DFT results

## NaVSe<sub>2</sub> (R-3m)
HSE06 results
calculated minimum direct band gap: 0.86 eV

## K2ZnTiO4 (Pca21)
HSE06 results
calculated minimum direct band gap: 5.41 eV
crystal density: 3.30 g/cm³
energy relative to competing phases: 0 meV per atom

## C<sub>7</sub>H<sub>7</sub>IO (Pca2<sub>1</sub>)
r²SCAN+rVV10 results
calculated minimum direct band gap: 3.61 eV
calculated E<sub>gap</sub> with SO coupling: 3.57 eV

## Pb<sub>3</sub>(SeO<sub>3</sub>)<sub>2</sub>I<sub>2</sub> (C2/c)
HSE06 results
calculated minimum direct band gap: 3.67 eV
calculated E<sub>gap</sub> with SO coupling: 3.15 eV
calculated lowest direct bandgap including spin-orbit interaction: 3.20 eV

## Rb<sub>2</sub>ZnPu<sub>3</sub>O<sub>12</sub> (R-3m)
r²SCAN results
calculated minimum direct band gap: 1.14 eV
calculated E<sub>gap</sub> with SO coupling: 0.77 eV

## Fr<sub>6</sub>RaCl<sub>8</sub> (Fm-3m)
r²SCAN+rVV10 results
calculated minimum direct band gap: 4.92 eV
calculated E<sub>gap</sub> with SO coupling: 4.76 eV
calculated lowest direct bandgap including spin-orbit interaction: 4.76 eV

## MgTe<sub>2</sub>O<sub>5</sub> (Pbcn)
GW (G0W0 from r²SCAN) results
calculated minimum direct band gap: 4.09 eV
Z<sub>VBM</sub>: 0.79
quasiparticle weight at the conduction band minimum: 0.81
calculated E<sub>gap</sub> with SO coupling: 4.04 eV
calculated lowest direct bandgap including spin-orbit interaction: 4.04 eV

## Li3Fe4CrO8 (C2/m)
HSE06 results
calculated minimum direct band gap: 0.80 eV